DFT results

Formula & Symmetry & Functional & Remark & Result \\
\hline
Pd$_4$GeSi & P4/mmm & GGA-PBEsol & - & volume of the conventional unit cell 93.77 Å³; number of formula units Z 1 \\
ordered Ba$_{0.5}$Sr$_{0.5}$HfO$_3$ & Cmmm & GGA-PBEsol & - & volume of the conventional unit cell 278.6 Å³; number of atoms in the cell 20 \\
half-Heusler HfPdSn & F$\bar{4}$3m & r²SCAN & - & volume of the conventional unit cell (12 atoms) 252.8 Å³ \\
GaAl3As3Sb & Amm2 & GGA-PBEsol & - & volume of the conventional unit cell (16 atoms) 389.5 Å³ \\
cesium thallium yttrium selenide (CsTlY$_2$Se$_4$) & P$\bar{6}$m2 & PET-OMAD-S (machine-learned potential) & - & volume of the conventional unit cell (Z = 1) 235.2 Å³ \\
Pb$_5$Al$_3$F$_{19}$ phase V & - & r²SCAN & - & volume of the conventional unit cell (Z = 4) 1483 Å³; volume per atom 13.73 Å³ \\
Sn$_2$GeS$_3$ & P$\bar{3}$m1 & GGA-PBEsol & - & volume of the conventional unit cell 132.5 Å³; number of atoms in the cell 6; volume per atom 22.08 Å³ \\
hafnium niobium tungsten nitride (HfNb$_5$WN$_7$) & I4mm & MACE-MPA-0 (machine-learned potential) & - & volume of the conventional unit cell (Z = 2) 311.1 Å³ \\
defect chalcopyrite CdGa2S4 & I-4 & r²SCAN+rVV10 & - & volume of the conventional unit cell (Z = 2) 313.2 Å³; volume per atom 22.37 Å³ \\
iron titanium silicide (Fe$_3$TiSi$_2$) & P$\bar{3}$m1 & SCAN+rVV10 & - & volume of the conventional unit cell 64.52 Å³; number of atoms in the cell 6 \\
Ca-Lu-Au compound CaLu$_2$Au$_3$ & P4/mmm & GGA-PBEsol & - & volume of the conventional unit cell 130.3 Å³; number of atoms in the cell 6 \\
dizirconium carbide & P$\bar{3}$m1 & GGA-PBEsol & - & volume of the conventional unit cell 50.71 Å³; number of formula units Z 1 \\
YHg3 & P63/mmc & r²SCAN & - & volume of the conventional unit cell (Z = 2) 187.0 Å³ \\
NbAu2 & P6/mmm & rMS-RPBEl & - & volume of the conventional unit cell 50.84 Å³; number of atoms in the cell 3; volume per atom 16.95 Å³ \\
nickel palladium gallium silicide (NiPd$_2$GaSi$_2$) & Pnma & r²SCAN & - & volume of the conventional unit cell (24 atoms) 338.4 Å³ \\
lithium rhenium oxide (LiReO$_3$) & R3c & r²SCAN & - & volume of the conventional unit cell (hexagonal axes) 300.3 Å³; number of formula units Z 6 \\
Cr$_2$CN & P4/mmm & GGA-PBE & not the ground state & volume of the conventional unit cell 34.64 Å³; number of formula units Z 1 \\
Ba$_2$NCl & R$\bar{3}$m & GGA-PBEsol & - & volume of the conventional unit cell (hexagonal axes, Z = 3) 320.7 Å³; volume per atom 26.73 Å³ \\
CdBe$_4$S$_3$Se$_2$ & R3m & GGA-PBEsol & - & volume of the conventional unit cell (hexagonal axes) 513.5 Å³; number of atoms in the cell 30 \\
lithium rubidium sulfate & F$\bar{4}$3m & vdW-DF2 & - & volume of the conventional unit cell (28 atoms) 472.1 Å³ \\
GeTi$_3$O$_8$ & P2/m & optB88-vdW & - & volume of the conventional unit cell 125.2 Å³; number of formula units Z 1 \\
Nb-Ru-Mo compound Nb$_4$RuMo$_3$ & P4/mmm & GGA-PBEsol & - & volume of the conventional unit cell (Z = 1) 128.9 Å³ \\
lithium thallium antimonide (Li$_6$TlSb) & R$\bar{3}$m & r²SCAN & - & volume of the conventional unit cell (hexagonal axes) 428.2 Å³; number of formula units Z 3 \\
rubidium lithium sulfide (RbLiS) & P$\bar{6}$m2 & SCAN+rVV10 & - & volume of the conventional unit cell (3 atoms) 73.51 Å³; volume per atom 24.50 Å³ \\
AcTh$_2$PS$_4$ & Pna2$_1$ & r²SCAN+rVV10 & - & volume of the conventional unit cell (Z = 4) 779.8 Å³ \\
Ag-Cu-Pt-Sn compound AgCuPtSn & F$\bar{4}$3m & GGA-PBEsol & - & volume of the conventional unit cell (Z = 4) 256.0 Å³; volume per atom 16.00 Å³ \\
Mo8Co3Ir5 & Fmm2 & GGA-PBEsol & - & volume of the conventional unit cell 885.8 Å³; number of formula units Z 4 \\
barium gallium silicide (Ba$_4$Ga$_3$Si) & Amm2 & optB86b-vdW & - & volume of the conventional unit cell (Z = 2) 533.0 Å³ \\
tungsten diboride & Pmmn & MACE-MPA-0 (machine-learned potential) & - & volume of the conventional unit cell (6 atoms) 58.11 Å³ \\
Ti-Mo-Cu compound Ti$_3$Mo$_2$Cu & P4/mmm & PET-OMat-S (machine-learned potential) & - & volume of the conventional unit cell (6 atoms) 93.10 Å³ \\
Ru2Te3 & R-3 & GGA-PBEsol & - & volume of the conventional unit cell (hexagonal axes, Z = 6) 656.6 Å³; volume per atom 21.89 Å³ \\
yttrium oxyorthogermanate & C2/c & HSE & - & volume of the conventional unit cell 910.1 Å³; number of formula units Z 8 \\